Simulation summary

- hexagonal SnRh2Ba (space group P6_3/mmc, #194): PET-MAD-S 1.6 (machine-learned potential) conventional cell volume 203.6 Å³, number of atoms in the cell 8